| Crystal | Symmetry | Method | Mean Bader charge (Na) [e] | Mean Bader charge (Zn) [e] | Mean Bader charge (H) [e] | Mean Bader charge (C) [e] | Mean Bader charge (O) [e] |
|---|---|---|---|---|---|---|---|
| C20H28Na2O26Zn | C2/m | r²SCAN+rVV10 | 0.91 | 1.46 | 0.57 | 0.68 | -1.26 |